First-principles data

1. ScZr4Pd5 (P4/mmm): r²SCAN magnetic moment per formula unit 0.00 μB
2. Lu3Cu4Sn4 (C2/m): r²SCAN total magnetization 0.00 μB per formula unit
3. Co9AgCu2 (P-1): GGA-PBEsol (remark: another spin order may be lower) magnetic moment per formula unit 14.88 μB
4. Cs2RbHgF6 (Fm-3m): r²SCAN total spin moment 1.0 μB per formula unit
5. RbLuW2O8 (Pbcn): HSE total spin moment per formula unit 0.00 μB
6. Ba3GdTiS6 (R-3c): r²SCAN+rVV10 magnetic moment 0.00 μB per formula unit
7. ilmenite-type manganese metastannate (R-3): r²SCAN+U total magnetic moment 0.00 μB per formula unit
8. FeSi3 (P21/m): r²SCAN total magnetization 0.00 μB per formula unit
9. GdOI (Pmmn): GGA-PBE magnetic moment 0.00 μB per formula unit
10. GdIn3 (Pm-3m): vdW-DF-cx (remark: in its own antiferromagnetic order) total magnetic moment 0.00 μB per formula unit
11. L11 NiCu: revPBE net moment 0.12 μB/formula unit
12. Ca3Si3O8(OH)2 (P-1): r²SCAN magnetic moment per formula unit 0.00 μB